First-principles data

Ba$_3$Ag$_2$Te$_4$ [C2/m, No. 12] by r2SCAN+rVV10 shifted to the HSE06 gap → refractive index at long wavelengths 2.64, electronic permittivity 7.00, refractive index at 589 nm 2.98, birefringence at long wavelengths 0.084, birefringence at 589 nm 0.144, onset of direct absorption at 1 per μm 2.40 eV
Hf$_3$CP [Cmcm, No. 63] by r2SCAN → plasma frequency 3.35 eV, rms Fermi velocity 4.53 ×10⁵ m/s, resistivity times mean free path 20.6 ×10⁻¹⁶ Ω m², lowest plasma frequency 2.88 eV, highest plasma frequency 4.12 eV, resistivity times mean free path along best axis 14.1 ×10⁻¹⁶ Ω m²
SrLa$_2$SnO$_6$ [R$\bar{3}$, No. 148] by HSE06+BSE (remark: doubtful) → binding energy of the lowest direct exciton 0.819 eV, energy of the lowest bright exciton 5.109 eV, refractive index at 589 nm with excitons 2.004
SrCaIn₂Br₆ [R3] by r2SCAN+rVV10 → electron density of states mass 3.0 m_e, effective density of conduction states at 300 K 1.3e+20 per cm³, distance to the next conduction band 0.04 eV, hole mass 4.3 m_e, hole density of states mass 5.8 m_e, effective density of valence states at 300 K 3.5e+20 per cm³
GdHf$_3$Ti$_7$TaO$_{24}$ [Pm, No. 6] by r2SCAN → volume 11.9 Å³/atom
Mg6AlO8 [Fm-3m] by HSE06 → sizes of the largest moments within atomic spheres (O) 0.14 μB
Sr$_2$CuFeO$_3$S(100) [P4/nmm, No. 129], outermost layer Sr$_2$CuFeO$_3$S, subsurface Sr$_2$CuFeO$_3$S by r2SCAN → filled surface states above valence top 0.26 eV, empty surface states below conduction bottom 0.11 eV, tensile surface stress averaged over directions 0.9 N/m
cesium astatide [Pm$\bar{3}$m, No. 221] by HSE06 → calculated band gap 3.86 eV